Computed values

hybrid DFT (HSE06) gives Mg₃NbSbO₈ in R3m a volume of the conventional unit cell (hexagonal axes) of 465.9 Å³ and a number of formula units Z of 3.

rVV10 gives Hf₂TiS₄Se₂ in P3m1 a volume of the conventional unit cell (9 atoms) of 204.9 Å³.

DFT (r2SCAN) gives TiCuGeAs in P4/nmm a volume of the conventional unit cell (8 atoms) of 121.3 Å³ and a volume per atom of 15.16 Å³.

DFT (r2SCAN) predicts that LaAgZnAs₂ in P3m1 has a volume of the conventional unit cell of 114.1 Å³, a number of atoms in the cell of 5 and a volume per atom of 22.82 Å³.